First-principles data

formula & space group & method & ω$_{p}$ [eV] & root mean square (RMS) electron velocity on the Fermi surface [×10⁵ m/s] & figure of merit ρ$_{0λ}$ [×10⁻¹⁶ Ω m²] & lowest plasma frequency ω$_{p}$ [eV] & maximum plasma energy ħω_p [eV] & best-axis ρλ [×10⁻¹⁶ Ω m²] \\
\hline
Al$_{3}$Pt$_{12}$Mo & P4/mmm & r²SCAN & 3.03 & 3.12 & 18.5 & 2.14 & 3.39 & 15.1 \\